Q: What does r2SCAN+U give for Mn1 Ni1 O6 Pb2 (R3, No. 146)?
A: The unit cell volume (hexagonal axes, Z = 3) is 356.4 Å³ and the volume per atom is 11.88 Å³.

Q: What does r2SCAN meta-GGA give for Ir3 Ni3 Zr2 (Pmmm, No. 47)?
A: The volume of the unit cell (Z = 1) is 114.8 Å³.

Q: What does DFT (PBEsol) give for sodium indate (R-3m, No. 166)?
A: The volume of the conventional unit cell (hexagonal axes) is 149.5 Å³ and the number of formula units Z is 3.

Q: What does PBE+U give for Ba4Co3F14 (P-62m)?
A: The unit cell volume is 336.2 Å³ and the number of formula units Z is 1.

Task: estimate the r2SCAN+rVV10 result for Ag2 Cd1 S1 Sn1 Te3 (Cm, No. 8).
Answer: volume of the conventional unit cell 491.2 Å³, number of formula units Z 2 and volume per atom 30.70 Å³

Task: estimate the PET-OMat-S (machine-learned potential) result for C1 Fe2 Mn1 Sc1 (P4/mmm, No. 123).
Answer: unit cell volume (Z = 1) 57.31 Å³ and volume per atom 11.46 Å³

Task: estimate the DFT (PBEsol) result for Cl1 La1 S4 Sc2 (P4/mmm, No. 123).
Answer: unit cell volume 222.1 Å³, number of formula units Z 1 and volume per atom 27.76 Å³

Task: estimate the vdW-DF2 result for GaIn4As3Sb2 (R3m).
Answer: unit-cell volume (hexagonal axes, 30 atoms) 1022 Å³

Task: estimate the r2SCAN meta-GGA result for Ga1 Pt2 Sc1 (Cmcm, No. 63).
Answer: cell volume V 264.8 Å³ and number of atoms in the cell 16

Q: What does DFT (PBE) give for wurtzite zinc(II) sulfide (P63mc, No. 186)?
A: The unit cell volume is 80.93 Å³ and the number of formula units Z is 2.

Task: estimate the DFT-LDA result for As1 K2 Na1 (P63/mmc, No. 194).
Answer: unit-cell volume (Z = 2) 238.5 Å³

Task: estimate the r2SCAN meta-GGA result for VCr2GaO6 (R3) (remark: not the ground state).
Answer: unit cell volume (hexagonal axes) 296.2 Å³, number of atoms in the cell 30 and volume per atom 9.874 Å³